Computed values

r²SCAN predicts that YGa (Cmcm, #63) has a longest Ga bond length in the first coordination shell of 2.601 Å.